First-principles data

* LaNiPtGa2 (P4/nmm), (001) surface, ending in La over Pt: DFT (r2SCAN) workfunction 2.09 eV